crystal  symmetry  method  remark  result
barium gallium oxide BaGa2O4  P6_322, #182  DFT-PBEsol  -  volume of the unit cell (14 atoms) 220.3 Å³; volume per atom 15.74 Å³
iron tin sulfide FeSnS3  R3m, #160  vdW-DF-C09  not the ground state  volume of the unit cell (hexagonal axes) 275.6 Å³; number of formula units Z 3; volume per atom 18.37 Å³
C11H13N5NiOS4  P2_1, #4  r2SCAN+rVV10  -  volume of the unit cell 767.2 Å³; number of formula units Z 2
La5Ga2 intermetallic  C2/c, #15  r2SCAN+D3(BJ)  -  volume of the unit cell (28 atoms) 842.9 Å³